SrCu4Sn (F-43m) / AM05 / unit cell volume (Z = 4): 385.7 Å³ / volume per atom: 16.07 Å³
alpha-AlF3 (R-3c) / DFT (PBEsol) / unit-cell volume (hexagonal axes): 269.5 Å³ / number of atoms in the cell: 24
CoFe (Pnma) / DFT (PBEsol) / volume of the conventional unit cell (Z = 4): 87.42 Å³
CdO<sub>6</sub>Sr<sub>2</sub>W (P2<sub>1</sub>/c, #14) / r2SCAN meta-GGA / volume of the conventional unit cell: 273.2 Å³ / number of formula units Z: 2 / volume per atom: 13.66 Å³
Mg8Pd2Ag4SnSi (C2/m) / PET-MAD-S 1.6 (machine-learned potential) / unit cell volume (32 atoms): 571.4 Å³
Hg2SeTe (P-4m2) / PBE+D3 / unit cell volume: 128.6 Å³ / number of formula units Z: 1
GaMoN<sub>5</sub>Zr<sub>2</sub> (P1, #1) / r2SCAN meta-GGA / unit cell volume (Z = 8): 887.0 Å³ / volume per atom: 12.32 Å³
GeSi<sub>9</sub> (R3m, #160) / Tersoff (force field) / cell volume (hexagonal axes): 608.2 Å³ / number of atoms in the cell: 30
CoGa<sub>8</sub>Ta (Pm-3m, #221) / r2SCAN meta-GGA / unit cell volume (10 atoms): 186.1 Å³
BaCd<sub>4</sub>Si<sub>4</sub>Sr (Cm, #8) / PET-OMat-S (machine-learned potential) / cell volume (20 atoms): 479.6 Å³ / volume per atom: 23.98 Å³
Ga<sub>3</sub>GeNiY (I4mm, #107) / DFT (PBE) / unit cell volume: 428.4 Å³ / number of formula units Z: 4
Cr3Si-type PtV<sub>3</sub> / rVV10 / cell volume: 113.0 Å³ / number of formula units Z: 2
As<sub>2</sub>BaCo<sub>2</sub>O<sub>8</sub> (R-3, #148) / r²SCAN+U / unit cell volume (hexagonal axes): 512.1 Å³ / number of atoms in the cell: 39
BaCa<sub>2</sub>LaPt (P4/mmm, #123) / PET-OMat-S (machine-learned potential) / conventional cell volume: 196.0 Å³ / number of formula units Z: 1
HfO<sub>6</sub>TiV (P3m1, #156) / CHGNet 0.3.0 (machine-learned potential) / unit cell volume: 88.71 Å³ / number of atoms in the cell: 9
Bi<sub>2</sub>CaSrZn (Cmc2<sub>1</sub>, #36) / PET-OMat-S (machine-learned potential) / volume of the unit cell (Z = 4): 641.3 Å³
BiLa (Fm-3m, #225) / r²SCAN+rVV10 / unit-cell volume (8 atoms): 290.9 Å³ / volume per atom: 36.36 Å³
CaCu<sub>3</sub>O<sub>12</sub>Ru<sub>4</sub> (Im-3, #204) / r2SCAN meta-GGA / cell volume V (Z = 2): 407.2 Å³
CaZrP2O8 (P-3m1) / SevenNet-0 (machine-learned potential) / unit cell volume (Z = 1): 165.3 Å³
BrIn (Cmcm, #63) / r²SCAN+rVV10 / cell volume: 276.5 Å³ / number of atoms in the cell: 8 / volume per atom: 34.56 Å³
Al<sub>2</sub>In<sub>2</sub>LuNi (Cmcm, #63) / DFT (PBE) / unit-cell volume (Z = 4): 469.9 Å³
As<sub>4</sub>Os<sub>3</sub>S<sub>2</sub> (P2<sub>1</sub>/c, #14) / r2SCAN meta-GGA / unit cell volume: 305.6 Å³ / number of formula units Z: 2
Ag<sub>5</sub>Al<sub>2</sub>Ga (Pbam, #55) / r2SCAN meta-GGA / cell volume V (16 atoms): 264.5 Å³ / volume per atom: 16.53 Å³
NbPSe<sub>2</sub>Sr (P4/mmm, #123) / r2SCAN meta-GGA / volume of the conventional unit cell: 126.1 Å³ / number of formula units Z: 1
B<sub>2</sub>GeSnZr<sub>4</sub> (P-6m2, #187) / PET-MAD-S 1.6 (machine-learned potential) / cell volume: 149.1 Å³ / number of atoms in the cell: 8
In3Al2AsSb4 (R3m) / PET-OMat-S (machine-learned potential) / conventional cell volume (hexagonal axes): 975.2 Å³ / number of formula units Z: 3
Zr3PdSi3 (C2/m) / MACE-MPA-0 (machine-learned potential) / unit cell volume (Z = 4): 483.4 Å³
Rh3In (I4/mmm) / PET-OMAD-S (machine-learned potential) / unit cell volume (Z = 2): 118.6 Å³ / volume per atom: 14.82 Å³
K3La2PmTe6 (C2/m) / r²SCAN+rVV10 / unit cell volume: 905.5 Å³ / number of atoms in the cell: 24 / volume per atom: 37.73 Å³
CuAu7 (R3m) / r2SCAN meta-GGA / cell volume (hexagonal axes): 409.4 Å³ / number of formula units Z: 3 / volume per atom: 17.06 Å³
high tridymite (O<sub>2</sub>Si) / DFT (PBE) / unit-cell volume (Z = 4): 207.9 Å³
Au<sub>3</sub>K<sub>7</sub>O<sub>2</sub> (I4/mmm, #139) / r2SCAN meta-GGA / cell volume: 730.6 Å³ / number of atoms in the cell: 24 / volume per atom: 30.44 Å³